CsZnGaBr4 (P21/m) by r2SCAN+rVV10 → electron mass (along a) 0.50 m_e, electron mass (along b) 1.0 m_e, electron mass (normal to the ab plane) 6.3 m_e
CaPd₄AlSn₂ (#166) by r2SCAN → plasma frequency 6.01 eV, rms Fermi velocity 8.44 ×10⁵ m/s, resistivity times mean free path 11.8 ×10⁻¹⁶ Ω m², lowest plasma frequency 4.78 eV, highest plasma frequency 6.54 eV, resistivity times mean free path along best axis 10.1 ×10⁻¹⁶ Ω m²
Ag₂Al₂Te₃Se (#5), missing Se atom by r2SCAN+rVV10 with HSE06 band edges → unpaired electrons (charge +2) 0.00, unpaired electrons (charge 0) 0.00, unpaired electrons (charge -1) 1, unpaired electrons (charge -2) 0.00
Tl₃Pa₂PuTe₆ (#12) by r2SCAN+rVV10 → formation energy -0.9 eV per atom